Simulation summary

CdSeO3 (P21/c)
functional: hybrid DFT (HSE06)
calculated smallest direct band-gap energy E$_{g}$,dir: 5.14 eV
calculated E$_{g}$^SOC: 5.14 eV